DFT results

tetragonal Ag4AlZn15 (space group P4/mmm)
functional: DFT-r2SCAN
energy above the hull (EAH): 50 meV per atom
atomisation energy per atom: 1.84 eV per atom
N(EF): 0.29 per eV per atom
bare Sommerfeld coefficient: 13.6 mJ/(mol K²)
volumetric mass density: 8.06 g/cm³

hexagonal Co2S6Ta9 (space group P-62m)
functional: DFT-r2SCAN
energy above the hull (EAH): 0.0 meV per atom
atomisation energy per atom: 6.64 eV per atom
N(EF): 0.37 per eV per atom
bare Sommerfeld coefficient: 14.8 mJ/(mol K²)
volumetric mass density: 10.63 g/cm³
formation enthalpy with spin-orbit coupling: -0.829 eV per atom

rhombohedral Li5S8Zr3 (space group R-3m)
functional: DFT-r2SCAN
energy above the hull (EAH): 15 meV per atom
atomisation energy per atom: 4.76 eV per atom
N(EF): 0.28 per eV per atom
bare Sommerfeld coefficient: 10.4 mJ/(mol K²)
volumetric mass density: 3.30 g/cm³

trigonal Al2CaSi2Sr (space group P-3m1)
functional: DFT-r2SCAN
energy above the hull (EAH): 14 meV per atom
atomisation energy per atom: 3.84 eV per atom
N(EF): 0.37 per eV per atom
bare Sommerfeld coefficient: 5.22 mJ/(mol K²)
volumetric mass density: 2.78 g/cm³

orthorhombic Al5CaCuPt (space group Imm2)
functional: DFT-r2SCAN
energy above the hull (EAH): 40 meV per atom
atomisation energy per atom: 4.30 eV per atom
N(EF): 0.24 per eV per atom
bare Sommerfeld coefficient: 4.64 mJ/(mol K²)
volumetric mass density: 5.09 g/cm³
formation enthalpy with spin-orbit coupling: -0.592 eV per atom

orthorhombic Ba6Pd2Rh (space group Pnnm)
functional: DFT-r2SCAN
energy above the hull (EAH): 11 meV per atom
atomisation energy per atom: 3.24 eV per atom
N(EF): 0.63 per eV per atom
bare Sommerfeld coefficient: 13.32 mJ/(mol K²)
volumetric mass density: 4.77 g/cm³

Hf4Ti2C3Sb3 (space group C2/c)
functional: DFT-r2SCAN
energy above the hull (EAH): 40 meV per atom
atomisation energy per atom: 6.24 eV per atom
N(EF): 0.49 per eV per atom
bare Sommerfeld coefficient: 13.8 mJ/(mol K²)
volumetric mass density: 10.11 g/cm³
formation enthalpy with spin-orbit coupling: -0.796 eV per atom

tetragonal IrMn2Ni9 (space group P4/mmm)
functional: DFT-r2SCAN
energy above the hull (EAH): 17 meV per atom
atomisation energy per atom: 4.75 eV per atom
N(EF): 0.64 per eV per atom
bare Sommerfeld coefficient: 18.1 mJ/(mol K²)
volumetric mass density: 10.09 g/cm³
formation enthalpy with spin-orbit coupling: -0.131 eV per atom

trigonal PbS2Tl2 (space group P-3m1)
functional: r2SCAN+rVV10
energy above the hull (EAH): 6 meV per atom
atomisation energy per atom: 3.31 eV per atom
N(EF): 0.008 per eV per atom
bare Sommerfeld coefficient: 0.095 mJ/(mol K²)
volumetric mass density: 7.90 g/cm³
formation enthalpy with spin-orbit coupling: -0.423 eV per atom

rhombohedral Fe17H3Sm2 (space group R-3m)
functional: DFT-r2SCAN
energy above the hull (EAH): 126 meV per atom
N(EF): 0.49 per eV per atom
bare Sommerfeld coefficient: 25.3 mJ/(mol K²)
volumetric mass density: 7.72 g/cm³
total mag. moment w/o 4f contribution: 43.04 μB per formula unit

rhombohedral CoIr2Sc4Zn (space group R-3m)
functional: DFT-r2SCAN
energy above the hull (EAH): 8 meV per atom
atomisation energy per atom: 5.34 eV per atom
N(EF): 0.38 per eV per atom
bare Sommerfeld coefficient: 7.20 mJ/(mol K²)
volumetric mass density: 8.52 g/cm³
formation enthalpy with spin-orbit coupling: -0.763 eV per atom

rhombohedral Ag2Cr3NiSe8 (space group R-3m)
functional: DFT-r2SCAN
energy above the hull (EAH): 15 meV per atom
atomisation energy per atom: 3.48 eV per atom
N(EF): 0.32 per eV per atom
bare Sommerfeld coefficient: 10.5 mJ/(mol K²)
volumetric mass density: 5.92 g/cm³

orthorhombic MgO6PdRh2 (space group Cmmm)
functional: DFT-r2SCAN
energy above the hull (EAH): 60 meV per atom
atomisation energy per atom: 4.60 eV per atom
N(EF): 0.40 per eV per atom
bare Sommerfeld coefficient: 9.4 mJ/(mol K²)
volumetric mass density: 6.55 g/cm³

V2W2Mo3 (space group C2/m)
functional: DFT-r2SCAN
energy above the hull (EAH): 12 meV per atom
atomisation energy per atom: 6.13 eV per atom
N(EF): 0.49 per eV per atom
bare Sommerfeld coefficient: 8.05 mJ/(mol K²)
volumetric mass density: 11.97 g/cm³
formation enthalpy with spin-orbit coupling: -0.094 eV per atom

cubic AgPd3Se (space group Pa-3)
functional: DFT-r2SCAN
energy above the hull (EAH): 4 meV per atom
atomisation energy per atom: 3.73 eV per atom
N(EF): 0.28 per eV per atom
bare Sommerfeld coefficient: 3.25 mJ/(mol K²)
volumetric mass density: 10.22 g/cm³

orthorhombic AsMgNi2 (space group Cmcm)
functional: DFT-r2SCAN
energy above the hull (EAH): 74 meV per atom
atomisation energy per atom: 3.79 eV per atom
N(EF): 0.45 per eV per atom
bare Sommerfeld coefficient: 4.28 mJ/(mol K²)
volumetric mass density: 6.50 g/cm³